Calculated properties

| Crystal | Space group | Case | Functional | Remark | Result |
|---|---|---|---|---|---|
| MgIr₂Zn₆ | - | (112̄0)-oriented film, approximately 7 Å in thickness, {10-10}-oriented with respect to the parent hexagonal axes | r2SCAN | - | work function φ 4.16 eV |
| LiSr2Si3 | Fddd | holes | HSE06 + SOC | - | maximum S²σ/τ at 300 K 8.1 ×10¹⁰ W/(m K² s); maximum S²σ/τ at 600 K 14 ×10¹⁰ W/(m K² s); maximum S²σ/τ at 900 K 11 ×10¹⁰ W/(m K² s) |
| GaAl₂P₃ | Cc, #9 | substitutional Mg impurity at the Ga site, in the growth environment that most promotes this defect | r2SCAN with HSE06 band edges | - | formation energy (charge 0, Fermi level at VBM) 1.72 eV; formation energy (charge -1, Fermi level at VBM) 1.80 eV |
| gamma-ZrNiH₃ | - | - | r2SCAN + SOC | The undoped crystal's own electrons and holes change the coefficient by 10 μV/K or more up to 10²¹ per cm³ at 300 K, up to 10²¹ at 600 K and up to 10²¹ at 900 K, and the second set's often at heavier doping and lower temperature too. Those values hang on the overlap, and on giving electrons and holes the same relaxation time. r2SCAN can close a real gap | undoped Seebeck coefficient α at 300 K (scattering rate ∝ DOS) -7 μV/K; undoped Seebeck coefficient α at 600 K (scattering rate ∝ DOS) -13 μV/K; undoped Seebeck coefficient α at 900 K (scattering rate ∝ DOS) -19 μV/K |
| MnFeSe2 | P-4m2 | on the lattice of MnFeS2 | HSE06 | - | calculated band-gap energy 0.00 eV |
| CaY₂Au₃ | P4/mmm, #123 | - | r2SCAN | - | shear modulus of elasticity 29.0 GPa; Young's modulus 77.2 GPa; Poisson's ratio 0.33; density ρ 9.62 g cm⁻³; incompressibility K 75.7 GPa; elastic anisotropy (universal index) 0.03 |
| BaLaFeTaO6 | I-4 | -2.4% uniaxial strain along [100], other dimensions held | PBEsol+DMFT | - | largest long-lived d-shell local moment in the paramagnetic state 3.799 μ_B; largest instantaneous d-shell moment m_inst 3.830 μ_B |
| MgTi₂O₂(PO₄)₂ | P2₁/c, #14 | H in an interstitial position | DD-RSH-CAM | - | ε(1+/0) − E_v 4.20 eV |
| MgMoN₂ | P6₃/mmc, #194 | substitutional O impurity at the N site, in the growth environment that most promotes this defect | r2SCAN with HSE06 band edges | further charges may be stable | formation energy for E_F in the middle of the band gap 1.31 eV |
| MgCu2-type LaAl₂ | - | - | LDA | - | density of states within about 0.4 eV of the Fermi energy 0.594 states/eV per atom |
| Mg₃AlGaS₆ | R3m, #160 | - | MACE-MPA-0 (machine-learned potential) | - | wavenumber of the lowest-lying optical phonon at the Brillouin zone centre (negative if imaginary) 31.81 1/cm |
| WSi2O6 | C2/c | - | r2SCAN+U | - | mean W Bader volume 11.5 Å3; mean Si Bader volume 2.7 Å3; mean O Bader volume 15.5 Å3 |
| IrCo₂PdGa₄ | C2/m, #12 | C2/m-ordered | r2SCAN | - | density ρ 10.93 g cm⁻³; avg. NN distance r_NN 2.564 Å; lattice parameter a 7.301 Å; lattice constant b 12.62 Å; cell length c 7.302 Å; ∠(a, c) of the conventional cell 109.7 deg |
| Ba2ScAlO5 | Cm | - | r2SCAN | - | refractive index for light polarized at θ = 67° from z and φ = 180° from x 1.922; refractive index for light polarized at θ = 23° from z and φ = 0° from x 1.926; index of refraction for b-polarized light 1.939 |
| TaVMoO₆ | P3̄1c, #163 | - | r2SCAN+U | - | mean Ta Bader volume 8.9 Å3; mean V Bader volume 7.7 Å3; mean Mo Bader volume 10.8 Å3; mean O Bader volume 12.1 Å3 |
| SnO₂(110) (P4₂/mnm) covered by ZrS₂(0001) (P3̄m1), lattice match 2 | - | - | r2SCAN+rVV10 | - | separation work 0.220 J/m2; shortest nearest-neighbour distance across the interface 1.68 Å; interfacial dipole shift -0.319 eV |
| In₅Sn₂Bi | Pbam, #55 | - | r2SCAN | - | worst-axis resistivity scaling figure of merit ρ_0 × λ 24.2 ×10⁻¹⁶ Ω m² |
| chalcopyrite CdSnSb₂ | - | - | r2SCAN+rVV10 | - | total magnetic moment per atom 0.00 μB per atom |
| Hg₃ZnTe₄ | R3m, #160 | (112̄0) facet, 11.3 Å thick film | HSE06 | - | E_vac − E_CBM 4.12 eV |
| Si₂CN₄(100) (Aea2)/MnO₂(100) (P4₂/mnm) heterostructure | - | - | r2SCAN+rVV10 with HSE06 band edges | - | hole barrier from Si₂CN₄ into MnO₂ 0.980 eV; electron barrier from MnO₂ into Si₂CN₄ 4.97 eV |
| CaRuIrAs₂ | I4̄m2, #119 | - | HSE06 | - | calculated band-gap energy 0.00 eV |
| Sc2GeTe4 | C2/m | Mn on Ge's site | r2SCAN+rVV10 with HSE06 band edges | Its formation energy is below zero at every Fermi level, so either the crystal takes up this defect in bulk, or a competing phase that would limit it isn't listed | unpaired electron count at charge 0 5 |
| CaLa₂Ni₃Pt₆ | R3̄m, #166 | - | r2SCAN | - | La NQCC (absolute value) 7.88 MHz; highest ν_NQR(La) 1.69 MHz |
| Ni₆O₇ | P1̄, #2 | - | r2SCAN+U | - | m_e* 2.40 m_0 |